Computed values

Task: estimate the r²SCAN result for rhombohedral LiCa₂MgN₂ (R3m) (spin-orbit: if heavy).
Answer: electrical resistivity of a square nanowire 8 nm wide at 300 K (r2SCAN, with any SOC correction) 28.3 μΩ cm and phonon-limited resistivity–density product at 300 K 25.8 μΩ cm g/cm³

Q: What does r²SCAN give for cubic Ca₆Mg₂O (Fm-3m)?
A: The electrical resistivity of a square nanowire 8 nm wide at 300 K (r2SCAN, with any SOC correction) is 48.0 μΩ cm, the τ_Drude (300 K, r2SCAN, SOC-corrected where applicable) is 15.3 fs, the electrical resistivity due to phonon scattering at 77 K in the Ziman approximation, using r2SCAN with any correction for spin-orbit interaction is 5.90 μΩ cm, the unscreened free-carrier plasma energy (r2SCAN meta-GGA, any SOC correction included) is 3.03 eV, the temperature coefficient of the phonon-limited resistivity at 300 K (r2SCAN, with any spin-orbit correction) is 0.357 % per K and the resistivity anisotropy ρ_max/ρ_min (r2SCAN, with any spin-orbit correction) is 1.00.

Task: estimate the r²SCAN result for tetragonal Tc₂Al (I4/mmm).
Answer: electrical resistivity of a square nanowire 8 nm wide at 300 K (r2SCAN, with any SOC correction) 25.2 μΩ cm, τ_Drude (300 K, r2SCAN, SOC-corrected where applicable) 14.0 fs, electrical resistivity due to phonon scattering at 77 K in the Ziman approximation, using r2SCAN with any correction for spin-orbit interaction 1.53 μΩ cm, unscreened free-carrier plasma energy (r2SCAN meta-GGA, any SOC correction included) 4.96 eV, temperature coefficient of the phonon-limited resistivity at 300 K (r2SCAN, with any spin-orbit correction) 0.389 % per K and resistivity anisotropy ρ_max/ρ_min (r2SCAN, with any spin-orbit correction) 1.71